compound, symmetry, method, remark, result
Cu₅Ga₇La, Imm2, r²SCAN, -, elastic stiffness constant C44 49.1 GPa; elastic stiffness constant C55 60.5 GPa; elastic stiffness constant C66 58.2 GPa
Al₄Ga₅, I4/mmm, r²SCAN, elastically unstable, elastic stiffness constant C11 61.3 GPa; elastic stiffness constant C12 79.3 GPa; elastic stiffness constant C13 66.7 GPa; elastic stiffness constant C33 80.0 GPa; elastic stiffness constant C44 16.4 GPa; elastic stiffness constant C66 6.6 GPa
LaNiP, I41md, r²SCAN, -, elastic stiffness constant C11 187 GPa; elastic stiffness constant C12 63.7 GPa; elastic stiffness constant C13 80.3 GPa; elastic stiffness constant C33 189 GPa; elastic stiffness constant C44 49.0 GPa; elastic stiffness constant C66 52.4 GPa
double perovskite La₂LiO₆Os, -, r²SCAN, -, elastic stiffness constant C46 4.8 GPa
BiCaO₃, R3̄, r²SCAN, -, elastic stiffness constant C11 195 GPa; elastic stiffness constant C12 105 GPa; elastic stiffness constant C13 63.0 GPa; elastic stiffness constant C33 113 GPa; elastic stiffness constant C44 44.9 GPa; elastic stiffness constant C14 0.4 GPa
AgCa₂IrN, P4/mmm, r²SCAN, -, elastic stiffness constant C11 129 GPa; elastic stiffness constant C12 23.1 GPa; elastic stiffness constant C13 48.6 GPa; elastic stiffness constant C33 406 GPa; elastic stiffness constant C44 32.8 GPa; elastic stiffness constant C66 26.2 GPa
O₂V, P4/ncc, r2SCAN+U, -, elastic stiffness constant C11 208 GPa; elastic stiffness constant C12 109 GPa; elastic stiffness constant C13 138 GPa; elastic stiffness constant C33 316 GPa; elastic stiffness constant C44 52.9 GPa; elastic stiffness constant C66 54.4 GPa
NaCl-type GdP, -, r²SCAN, -, elastic stiffness constant C11 201 GPa; elastic stiffness constant C12 27.1 GPa; elastic stiffness constant C44 47.8 GPa
Cl₅P₄S₅Ta, P1̄, r2SCAN+rVV10, -, elastic stiffness constant C11 21.9 GPa; elastic stiffness constant C12 8.7 GPa; elastic stiffness constant C13 6.6 GPa; elastic stiffness constant C22 21.6 GPa; elastic stiffness constant C23 9.4 GPa; elastic stiffness constant C33 23.8 GPa
F₆FeGaIn, C2, r2SCAN+U, -, elastic stiffness constant C46 4.8 GPa
Ca3In3Ga, C2/m, r²SCAN, -, elastic stiffness constant C46 1.9 GPa
As₂Te₅, C2/m, r2SCAN+rVV10, -, elastic stiffness constant C44 29.0 GPa; elastic stiffness constant C55 13.0 GPa; elastic stiffness constant C66 22.7 GPa; elastic stiffness constant C15 -2.7 GPa; elastic stiffness constant C25 -9.8 GPa; elastic stiffness constant C35 -2.2 GPa
AgBa₃Pd₂, R3̄c, r²SCAN, -, elastic stiffness constant C11 48.4 GPa; elastic stiffness constant C12 31.6 GPa; elastic stiffness constant C13 21.2 GPa; elastic stiffness constant C33 69.1 GPa; elastic stiffness constant C44 11.6 GPa; elastic stiffness constant C14 -0.1 GPa
K2Sr3Br8, C2/m, r2SCAN+rVV10, -, elastic stiffness constant C46 0.8 GPa
Pt₃Ta, Pmmn, r²SCAN, -, elastic stiffness constant C44 110 GPa; elastic stiffness constant C55 89.9 GPa; elastic stiffness constant C66 50.3 GPa
C₅H₄NBr₃, C2/m, r2SCAN+rVV10, -, elastic stiffness constant C44 0.2 GPa; elastic stiffness constant C55 4.7 GPa; elastic stiffness constant C66 1.5 GPa; elastic stiffness constant C15 6.2 GPa; elastic stiffness constant C25 0.9 GPa; elastic stiffness constant C35 -1.0 GPa
YAgBi2, P4/nmm, r2SCAN+rVV10, -, elastic stiffness constant C11 109 GPa; elastic stiffness constant C12 58.7 GPa; elastic stiffness constant C13 51.7 GPa; elastic stiffness constant C33 73.1 GPa; elastic stiffness constant C44 27.0 GPa; elastic stiffness constant C66 46.3 GPa
CuPd₂Zn₉, P1̄, r²SCAN, -, elastic stiffness constant C44 64.0 GPa; elastic stiffness constant C55 38.5 GPa; elastic stiffness constant C66 39.2 GPa; elastic stiffness constant C14 -3.1 GPa; elastic stiffness constant C15 14.2 GPa; elastic stiffness constant C16 4.2 GPa
Ga₃O₁₄Si₂Sr₃Ta, P321, r²SCAN, -, elastic stiffness constant C11 159 GPa; elastic stiffness constant C12 68.1 GPa; elastic stiffness constant C13 76.0 GPa; elastic stiffness constant C33 202 GPa; elastic stiffness constant C44 55.3 GPa; elastic stiffness constant C14 3.1 GPa
antifluorite Rb2S, Fm-3m, r2SCAN+rVV10, -, elastic stiffness constant C11 30.7 GPa; elastic stiffness constant C12 12.7 GPa; elastic stiffness constant C44 6.6 GPa
Ta5Si, Cmmm, r²SCAN, -, elastic stiffness constant C44 118 GPa; elastic stiffness constant C55 116 GPa; elastic stiffness constant C66 19.3 GPa
MgPdZr₄, P4/mmm, r²SCAN, -, elastic stiffness constant C11 160 GPa; elastic stiffness constant C12 54.4 GPa; elastic stiffness constant C13 82.4 GPa; elastic stiffness constant C33 75.5 GPa; elastic stiffness constant C44 66.9 GPa; elastic stiffness constant C66 30.3 GPa
F₄MnSn, P1̄, r2SCAN+U, -, elastic stiffness constant C24 7.8 GPa; elastic stiffness constant C25 8.3 GPa; elastic stiffness constant C26 4.6 GPa; elastic stiffness constant C34 4.8 GPa; elastic stiffness constant C35 15.0 GPa; elastic stiffness constant C36 -0.2 GPa
Sc6AgC3, P21/m, r²SCAN, -, elastic stiffness constant C46 -15.6 GPa
K₄Np₃O₁₂Pb, Im3̄m, r²SCAN, -, elastic stiffness constant C11 223 GPa; elastic stiffness constant C12 44.6 GPa; elastic stiffness constant C44 28.5 GPa
CuPd₂Y₃, P2₁/m, r²SCAN, -, elastic stiffness constant C46 0.9 GPa
C₁₂H₁₀CoKN₁₀, C2/c, r2SCAN+rVV10, -, elastic stiffness constant C11 23.2 GPa; elastic stiffness constant C12 12.6 GPa; elastic stiffness constant C13 17.1 GPa; elastic stiffness constant C22 47.1 GPa; elastic stiffness constant C23 22.0 GPa; elastic stiffness constant C33 31.9 GPa
orthorhombic CaF₃K, Pnma, r²SCAN, -, elastic stiffness constant C11 87.1 GPa; elastic stiffness constant C12 29.4 GPa; elastic stiffness constant C13 46.0 GPa; elastic stiffness constant C22 93.3 GPa; elastic stiffness constant C23 33.1 GPa; elastic stiffness constant C33 77.5 GPa
TaNbW, Fmm2, r²SCAN, -, elastic stiffness constant C11 320 GPa; elastic stiffness constant C12 165 GPa; elastic stiffness constant C13 189 GPa; elastic stiffness constant C22 294 GPa; elastic stiffness constant C23 192 GPa; elastic stiffness constant C33 303 GPa
Pt₂ScSn₂, P2₁/m, r²SCAN, -, elastic stiffness constant C11 141 GPa; elastic stiffness constant C12 77.3 GPa; elastic stiffness constant C13 97.9 GPa; elastic stiffness constant C22 180 GPa; elastic stiffness constant C23 88.2 GPa; elastic stiffness constant C33 107 GPa
Cr₂Se₄V, C2/m, r²SCAN, -, elastic stiffness constant C46 6.6 GPa
D023 MnPd₃, I4/mmm, r²SCAN, -, elastic stiffness constant C11 200 GPa; elastic stiffness constant C12 148 GPa; elastic stiffness constant C13 140 GPa; elastic stiffness constant C33 203 GPa; elastic stiffness constant C44 84.7 GPa; elastic stiffness constant C66 86.0 GPa